First-principles data

We ran HSE06 on Sr substituting for Bi in rhombohedral Bi (R-3m) (1 in 32) (remark: doubtful) and found that its substitution energy is -0.96 eV. When the point defect Sb_Se (site 1 of 9) in ordered HfSe₁.₈Te₀.₂ (P3m1, trigonal) (1 in 27) is calculated with PET-OMat-S (machine-learned potential) (remark: doubtful: it includes the strain energy of another functional's geometry), the substitution energy is 2.61 eV. We ran r2SCAN on the point defect La_Ca in CaRuZn intermetallic (C2/m, monoclinic) (1 in 12) and found that its substitution energy is -0.19 eV. When the point defect Ru_Cu in copper(I) oxide (Pn3̄m, cubic) (1 in 16) is calculated with HSE06 (remark: doubtful: it includes the strain energy of another functional's geometry), the substitution energy is 1.79 eV.